Calculated properties

crystal & space group & functional & result \\
\hline
Br6 K1 Pb1 Sc1 & No. 163 & r²SCAN+rVV10 & zz component of the K electric-field-gradient tensor in its principal axis system 0.11 ×10²¹ V/m²; asymmetry parameter of the electric field gradient at K 0.00; abs(C$_{Q}$) for K 0.161 MHz; highest nuclear quadrupole resonance frequency of potassium 0.080 MHz; zz component of the Pb electric-field-gradient tensor in its principal axis system 4.85 ×10²¹ V/m²; asymmetry parameter of the electric field gradient at Pb 0.00 \\
Sc1 Ti3 & No. 59 & DFT-r2SCAN & zz component of the Sc electric-field-gradient tensor in its principal axis system 1.94 ×10²¹ V/m²; asymmetry parameter of the electric field gradient at Sc 0.00; abs(C$_{Q}$) for Sc 10.3 MHz; highest nuclear quadrupole resonance frequency of scandium 2.22 MHz \\
Sb3 Te1 & No. 25 & r²SCAN+rVV10 & zz component of the Te electric-field-gradient tensor in its principal axis system -6.79 ×10²¹ V/m²; asymmetry parameter of the electric field gradient at Te 0.77 \\
ordered CdTe$_{0.8}$S$_{0.2}$ & No. 160 & r²SCAN+rVV10 & zz component of the S electric-field-gradient tensor in its principal axis system -3.31 ×10²¹ V/m²; asymmetry parameter of the electric field gradient at S 0.00; abs(C$_{Q}$) for S 5.56 MHz; highest nuclear quadrupole resonance frequency of sulfur 2.78 MHz \\
Cu3 Ni3 Zn1 & No. 176 & DFT-r2SCAN & zz component of the Ni electric-field-gradient tensor in its principal axis system -1.14 ×10²¹ V/m²; asymmetry parameter of the electric field gradient at Ni 0.31; abs(C$_{Q}$) for Ni 4.48 MHz; highest nuclear quadrupole resonance frequency of nickel 2.28 MHz; zz component of the Cu electric-field-gradient tensor in its principal axis system 1.27 ×10²¹ V/m²; asymmetry parameter of the electric field gradient at Cu 0.96 \\
V4Mo2Al3C3 & C2/c & DFT-r2SCAN & zz component of the Mo electric-field-gradient tensor in its principal axis system 3.32 ×10²¹ V/m²; asymmetry parameter of the electric field gradient at Mo 0.18; abs(C$_{Q}$) for Mo 1.77 MHz; highest nuclear quadrupole resonance frequency of molybdenum 0.527 MHz \\
Br6 Os1 Rb2 & No. 139 & r²SCAN+rVV10 & zz component of the Rb electric-field-gradient tensor in its principal axis system -0.91 ×10²¹ V/m²; asymmetry parameter of the electric field gradient at Rb 0.00; abs(C$_{Q}$) for Rb 2.92 MHz; highest nuclear quadrupole resonance frequency of rubidium 1.46 MHz \\
FrBO2 & R-3c & DFT-r2SCAN & zz component of the Fr electric-field-gradient tensor in its principal axis system -15.2 ×10²¹ V/m²; asymmetry parameter of the electric field gradient at Fr 0.27; zz component of the B electric-field-gradient tensor in its principal axis system 2.45 ×10²¹ V/m²; asymmetry parameter of the electric field gradient at B 0.75; abs(C$_{Q}$) for B 2.40 MHz; highest nuclear quadrupole resonance frequency of boron 1.31 MHz \\
LuAu3 & Pmmn & DFT-r2SCAN & zz component of the Lu electric-field-gradient tensor in its principal axis system 2.88 ×10²¹ V/m²; asymmetry parameter of the electric field gradient at Lu 0.87; abs(C$_{Q}$) for Lu 243 MHz; highest nuclear quadrupole resonance frequency of lutetium 47.9 MHz \\
Pb2ZrTiO6 & P4mm & DFT-r2SCAN & zz component of the Ti electric-field-gradient tensor in its principal axis system 1.99 ×10²¹ V/m²; asymmetry parameter of the electric field gradient at Ti 0.00; abs(C$_{Q}$) for Ti 11.9 MHz; highest nuclear quadrupole resonance frequency of titanium 2.55 MHz \\
In1 Se1 Y3 & No. 62 & r²SCAN+rVV10 & zz component of the In electric-field-gradient tensor in its principal axis system 11.4 ×10²¹ V/m²; asymmetry parameter of the electric field gradient at In 0.55; abs(C$_{Q}$) for In 213 MHz; highest nuclear quadrupole resonance frequency of indium 34.5 MHz; zz component of the Se electric-field-gradient tensor in its principal axis system 1.19 ×10²¹ V/m²; asymmetry parameter of the electric field gradient at Se 0.95 \\
Ag2 La3 Sn1 & No. 65 & DFT-r2SCAN & zz component of the Ag electric-field-gradient tensor in its principal axis system 1.96 ×10²¹ V/m²; asymmetry parameter of the electric field gradient at Ag 0.54; zz component of the Sn electric-field-gradient tensor in its principal axis system 5.00 ×10²¹ V/m²; asymmetry parameter of the electric field gradient at Sn 0.84 \\
CoPd12Cu6 & R-3 & DFT-r2SCAN & zz component of the Co electric-field-gradient tensor in its principal axis system -1.13 ×10²¹ V/m²; asymmetry parameter of the electric field gradient at Co 0.87; abs(C$_{Q}$) for Co 11.5 MHz; highest nuclear quadrupole resonance frequency of cobalt 2.25 MHz; zz component of the Cu electric-field-gradient tensor in its principal axis system -0.60 ×10²¹ V/m²; asymmetry parameter of the electric field gradient at Cu 1 \\
Cu1 F7 Sb1 & No. 74 & r²SCAN+U & zz component of the Cu electric-field-gradient tensor in its principal axis system 24.7 ×10²¹ V/m²; asymmetry parameter of the electric field gradient at Cu 0.01; abs(C$_{Q}$) for Cu 131 MHz; highest nuclear quadrupole resonance frequency of copper 65.7 MHz; zz component of the Sb electric-field-gradient tensor in its principal axis system -12.6 ×10²¹ V/m²; asymmetry parameter of the electric field gradient at Sb 0.27 \\
As1 Mn2 Pt9 & No. 123 & DFT-r2SCAN & zz component of the Mn electric-field-gradient tensor in its principal axis system 0.01 ×10²¹ V/m²; zz component of the As electric-field-gradient tensor in its principal axis system 1.97 ×10²¹ V/m²; asymmetry parameter of the electric field gradient at As 0.00; abs(C$_{Q}$) for As 14.9 MHz; highest nuclear quadrupole resonance frequency of arsenic 7.43 MHz \\
Bi1 Cu4 P2 Sr1 & No. 123 & DFT-r2SCAN & zz component of the Sr electric-field-gradient tensor in its principal axis system -0.63 ×10²¹ V/m²; asymmetry parameter of the electric field gradient at Sr 0.00; abs(C$_{Q}$) for Sr 4.66 MHz; highest nuclear quadrupole resonance frequency of strontium 0.777 MHz; zz component of the Cu electric-field-gradient tensor in its principal axis system -4.22 ×10²¹ V/m²; asymmetry parameter of the electric field gradient at Cu 0.04 \\